Within r2SCAN+SOC, SnP2Se3S3 (space group R3) (remark: The undoped crystal's own electrons and holes change the coefficient by 10 μV/K or more up to 10¹⁸ per cm³ at 900 K, and the second set's often at heavier doping and lower temperature too. Those values hang on the gap, and on giving electrons and holes the same relaxation time. r2SCAN usually makes a gap too narrow. HSE06 gives these bands a gap of 1.51 eV) is found to have a ratio of a-axis electrical conductivity to relaxation time at 600 K without doping of 0.00051 ×10¹⁸ per Ω m s, a ratio of a-axis electrical conductivity to relaxation time at 900 K without doping of 0.025 ×10¹⁸ per Ω m s, a c-axis electrical conductivity per relaxation time σ/τ of the undoped material at 600 K of 9.2e-05 ×10¹⁸ per Ω m s and a c-axis electrical conductivity per relaxation time σ/τ of the undoped material at 900 K of 0.0039 ×10¹⁸ per Ω m s.

Sb2TeS2 (space group R-3m) was studied in HSE06+SOC, where its intrinsic electrical conductivity divided by the relaxation time at 600 K equals 0.00056 ×10¹⁸ per Ω m s and its intrinsic electrical conductivity divided by the relaxation time at 900 K equals 0.033 ×10¹⁸ per Ω m s.

Zn2CaAs2 (space group P-3m1) was studied in HSE06+SOC, where its ratio of a-axis electrical conductivity to relaxation time at 600 K without doping equals 8.4e-05 ×10¹⁸ per Ω m s, its ratio of a-axis electrical conductivity to relaxation time at 900 K without doping equals 0.0079 ×10¹⁸ per Ω m s, its c-axis electrical conductivity per relaxation time σ/τ of the undoped material at 600 K equals 2.9e-05 ×10¹⁸ per Ω m s and its c-axis electrical conductivity per relaxation time σ/τ of the undoped material at 900 K equals 0.0028 ×10¹⁸ per Ω m s.

Cd5HgO6 (space group C2/m) was studied in r2SCAN+SOC (remark: The undoped crystal's own electrons and holes change the coefficient by 10 μV/K or more up to 10²¹ per cm³ at 300 K, up to 10²¹ at 600 K and up to 10²¹ at 900 K, and the second set's often at heavier doping and lower temperature too. Those values hang on the overlap, and on giving electrons and holes the same relaxation time. r2SCAN can close a real gap), where its largest principal value of the undoped σ/τ tensor at 300 K equals 17 ×10¹⁸ per Ω m s, its largest principal value of the undoped σ/τ tensor at 600 K equals 22 ×10¹⁸ per Ω m s, its largest principal value of the undoped σ/τ tensor at 900 K equals 26 ×10¹⁸ per Ω m s, its second-largest eigenvalue of the σ/τ tensor at zero doping and 300 K equals 14 ×10¹⁸ per Ω m s, its second-largest eigenvalue of the σ/τ tensor at zero doping and 600 K equals 19 ×10¹⁸ per Ω m s and its second-largest eigenvalue of the σ/τ tensor at zero doping and 900 K equals 24 ×10¹⁸ per Ω m s.

Within r2SCAN+SOC, SmKTe2 (space group R-3m) is found to have an intrinsic electrical conductivity divided by the relaxation time at 600 K of 4.1e-05 ×10¹⁸ per Ω m s and an intrinsic electrical conductivity divided by the relaxation time at 900 K of 0.0041 ×10¹⁸ per Ω m s.

Within r2SCAN+SOC, Na2C6O4Br2·4H2O (space group P-1) is found to have an intrinsic electrical conductivity divided by the relaxation time at 900 K of 0.00053 ×10¹⁸ per Ω m s.

Within HSE06+SOC, La2OTe2 (space group Ibam) is found to have a ratio of a-axis electrical conductivity to relaxation time at 300 K without doping of 7.9e-06 ×10¹⁸ per Ω m s, a ratio of a-axis electrical conductivity to relaxation time at 600 K without doping of 0.0061 ×10¹⁸ per Ω m s, a ratio of a-axis electrical conductivity to relaxation time at 900 K without doping of 0.072 ×10¹⁸ per Ω m s, an intrinsic electrical conductivity in the b direction divided by the relaxation time at 300 K of 8.7e-06 ×10¹⁸ per Ω m s, an intrinsic electrical conductivity in the b direction divided by the relaxation time at 600 K of 0.0073 ×10¹⁸ per Ω m s and an intrinsic electrical conductivity in the b direction divided by the relaxation time at 900 K of 0.092 ×10¹⁸ per Ω m s.

Within r2SCAN+SOC, InBiTe3 (space group P21/m) (remark: The undoped crystal's own electrons and holes change the coefficient by 10 μV/K or more up to 10¹⁹ per cm³ at 300 K, up to 10²⁰ at 600 K and up to 10²⁰ at 900 K, and the second set's often at heavier doping and lower temperature too. Those values, of which some even have their sign reversed, hang on the gap, and on giving electrons and holes the same relaxation time. r2SCAN usually makes a gap too narrow. HSE06 gives these bands a gap of 0.24 eV) is found to have a largest principal value of the undoped σ/τ tensor at 300 K of 0.36 ×10¹⁸ per Ω m s, a largest principal value of the undoped σ/τ tensor at 600 K of 3.0 ×10¹⁸ per Ω m s, a largest principal value of the undoped σ/τ tensor at 900 K of 7.1 ×10¹⁸ per Ω m s, a second-largest eigenvalue of the σ/τ tensor at zero doping and 300 K of 0.28 ×10¹⁸ per Ω m s, a second-largest eigenvalue of the σ/τ tensor at zero doping and 600 K of 2.3 ×10¹⁸ per Ω m s and a second-largest eigenvalue of the σ/τ tensor at zero doping and 900 K of 5.0 ×10¹⁸ per Ω m s.

Within r2SCAN+SOC, BaSr3Bi4O12 (space group P1) (remark: The undoped crystal's own electrons and holes change the coefficient by 10 μV/K or more up to 10¹⁸ per cm³ at 600 K and up to 10¹⁹ at 900 K, and the second set's often at heavier doping and lower temperature too. Those values, of which some even have their sign reversed, hang on the gap, and on giving electrons and holes the same relaxation time. r2SCAN usually makes a gap too narrow. HSE06 gives these bands a gap of 0.96 eV) is found to have a largest principal value of the undoped σ/τ tensor at 300 K of 0.00010 ×10¹⁸ per Ω m s, a largest principal value of the undoped σ/τ tensor at 600 K of 0.050 ×10¹⁸ per Ω m s, a largest principal value of the undoped σ/τ tensor at 900 K of 0.51 ×10¹⁸ per Ω m s, a second-largest eigenvalue of the σ/τ tensor at zero doping and 300 K of 6.9e-05 ×10¹⁸ per Ω m s, a second-largest eigenvalue of the σ/τ tensor at zero doping and 600 K of 0.038 ×10¹⁸ per Ω m s and a second-largest eigenvalue of the σ/τ tensor at zero doping and 900 K of 0.41 ×10¹⁸ per Ω m s.

LiSi2B (space group P42/nmc) was studied in HSE06+SOC, where its ratio of a-axis electrical conductivity to relaxation time at 900 K without doping equals 0.00051 ×10¹⁸ per Ω m s and its c-axis electrical conductivity per relaxation time σ/τ of the undoped material at 900 K equals 0.00047 ×10¹⁸ per Ω m s.

CuMg14AlO16 (space group Pmmm) was studied in r2SCAN+SOC (remark: The undoped crystal's own electrons and holes change the coefficient by 10 μV/K or more up to 10¹⁸ per cm³ at 900 K, and the second set's often at heavier doping and lower temperature too. Those values hang on the gap, and on giving electrons and holes the same relaxation time. r2SCAN usually makes a gap too narrow. HSE06 gives these bands a gap of 2.64 eV), where its intrinsic electrical conductivity divided by the relaxation time at 900 K equals 0.0053 ×10¹⁸ per Ω m s.

Within r2SCAN+SOC, CuLaTeS (space group P21/c) (remark: The undoped crystal's own electrons and holes change the coefficient by 10 μV/K or more up to 10¹⁸ per cm³ at 600 K and up to 10¹⁹ at 900 K, and the second set's often at heavier doping and lower temperature too. Those values hang on the gap, and on giving electrons and holes the same relaxation time. r2SCAN usually makes a gap too narrow. HSE06 gives these bands a gap of 0.87 eV) is found to have a largest principal value of the undoped σ/τ tensor at 300 K of 6e-05 ×10¹⁸ per Ω m s, a largest principal value of the undoped σ/τ tensor at 600 K of 0.029 ×10¹⁸ per Ω m s, a largest principal value of the undoped σ/τ tensor at 900 K of 0.29 ×10¹⁸ per Ω m s, a second-largest eigenvalue of the σ/τ tensor at zero doping and 300 K of 3.2e-05 ×10¹⁸ per Ω m s, a second-largest eigenvalue of the σ/τ tensor at zero doping and 600 K of 0.017 ×10¹⁸ per Ω m s and a second-largest eigenvalue of the σ/τ tensor at zero doping and 900 K of 0.18 ×10¹⁸ per Ω m s.

CdBeGe2P4 (space group I-4) was studied in r2SCAN+SOC, where its ratio of a-axis electrical conductivity to relaxation time at 600 K without doping equals 4e-05 ×10¹⁸ per Ω m s, its ratio of a-axis electrical conductivity to relaxation time at 900 K without doping equals 0.0048 ×10¹⁸ per Ω m s, its c-axis electrical conductivity per relaxation time σ/τ of the undoped material at 600 K equals 3.3e-05 ×10¹⁸ per Ω m s and its c-axis electrical conductivity per relaxation time σ/τ of the undoped material at 900 K equals 0.0039 ×10¹⁸ per Ω m s.

Within HSE06+SOC, half-Heusler SnNiTh is found to have an intrinsic electrical conductivity divided by the relaxation time at 300 K of 0.091 ×10¹⁸ per Ω m s, an intrinsic electrical conductivity divided by the relaxation time at 600 K of 1.6 ×10¹⁸ per Ω m s and an intrinsic electrical conductivity divided by the relaxation time at 900 K of 5.3 ×10¹⁸ per Ω m s.

GaSbS3 (space group Pnma) was studied in r2SCAN+SOC, where its intrinsic electrical conductivity divided by the relaxation time at 900 K equals 0.00039 ×10¹⁸ per Ω m s.

half-Heusler PtScSb was studied in r2SCAN+SOC (remark: The undoped crystal's own electrons and holes change the coefficient by 10 μV/K or more up to 10¹⁸ per cm³ at 600 K and up to 10¹⁹ at 900 K, and the second set's often at heavier doping and lower temperature too. Those values hang on the gap, and on giving electrons and holes the same relaxation time. HSE06 gives these bands a gap of 0.79 eV), where its intrinsic electrical conductivity divided by the relaxation time at 300 K equals 4.2e-05 ×10¹⁸ per Ω m s, its intrinsic electrical conductivity divided by the relaxation time at 600 K equals 0.035 ×10¹⁸ per Ω m s and its intrinsic electrical conductivity divided by the relaxation time at 900 K equals 0.42 ×10¹⁸ per Ω m s.

Ta2La2CaN6 (space group I4/mmm) was studied in HSE06+SOC, where its ratio of a-axis electrical conductivity to relaxation time at 600 K without doping equals 0.0069 ×10¹⁸ per Ω m s and its ratio of a-axis electrical conductivity to relaxation time at 900 K without doping equals 0.14 ×10¹⁸ per Ω m s.

Ca2Zn2P3 (space group C2/m) was studied in HSE06+SOC, where its intrinsic electrical conductivity divided by the relaxation time at 600 K equals 0.00076 ×10¹⁸ per Ω m s and its intrinsic electrical conductivity divided by the relaxation time at 900 K equals 0.028 ×10¹⁸ per Ω m s.

Within HSE06+SOC, Ge3SeS2 (space group P21/m) is found to have a largest principal value of the undoped σ/τ tensor at 600 K of 0.0015 ×10¹⁸ per Ω m s, a largest principal value of the undoped σ/τ tensor at 900 K of 0.046 ×10¹⁸ per Ω m s, a second-largest eigenvalue of the σ/τ tensor at zero doping and 600 K of 0.0014 ×10¹⁸ per Ω m s, a second-largest eigenvalue of the σ/τ tensor at zero doping and 900 K of 0.045 ×10¹⁸ per Ω m s, a smallest principal value of intrinsic σ/τ at 600 K of 0.00042 ×10¹⁸ per Ω m s and a smallest principal value of intrinsic σ/τ at 900 K of 0.014 ×10¹⁸ per Ω m s.

InPt2Zr2Sb (space group I-42d) was studied in HSE06+SOC, where its ratio of a-axis electrical conductivity to relaxation time at 600 K without doping equals 0.00012 ×10¹⁸ per Ω m s, its ratio of a-axis electrical conductivity to relaxation time at 900 K without doping equals 0.0095 ×10¹⁸ per Ω m s, its c-axis electrical conductivity per relaxation time σ/τ of the undoped material at 600 K equals 0.00012 ×10¹⁸ per Ω m s and its c-axis electrical conductivity per relaxation time σ/τ of the undoped material at 900 K equals 0.0089 ×10¹⁸ per Ω m s.

Within HSE06+SOC, Bi2Sr4O (space group I4/mmm) is found to have an intrinsic electrical conductivity divided by the relaxation time at 600 K of 0.00064 ×10¹⁸ per Ω m s and an intrinsic electrical conductivity divided by the relaxation time at 900 K of 0.020 ×10¹⁸ per Ω m s.

RuSi2 (space group Cmce) was studied in r2SCAN+SOC (remark: The undoped crystal's own electrons and holes change the coefficient by 10 μV/K or more up to 10¹⁸ per cm³ at 900 K, and the second set's often at heavier doping and lower temperature too. Those values hang on the gap, and on giving electrons and holes the same relaxation time. HSE06 gives these bands a gap of 1.13 eV), where its intrinsic electrical conductivity divided by the relaxation time at 600 K equals 0.0033 ×10¹⁸ per Ω m s and its intrinsic electrical conductivity divided by the relaxation time at 900 K equals 0.081 ×10¹⁸ per Ω m s.

Within HSE06+SOC, ScSb3Te6 (space group R-3m) is found to have a ratio of a-axis electrical conductivity to relaxation time at 600 K without doping of 0.0029 ×10¹⁸ per Ω m s, a ratio of a-axis electrical conductivity to relaxation time at 900 K without doping of 0.087 ×10¹⁸ per Ω m s, a c-axis electrical conductivity per relaxation time σ/τ of the undoped material at 600 K of 0.00067 ×10¹⁸ per Ω m s and a c-axis electrical conductivity per relaxation time σ/τ of the undoped material at 900 K of 0.019 ×10¹⁸ per Ω m s.

Within r2SCAN+SOC, Cs2PSe5 (space group P-1) is found to have an intrinsic electrical conductivity divided by the relaxation time at 900 K of 0.00017 ×10¹⁸ per Ω m s.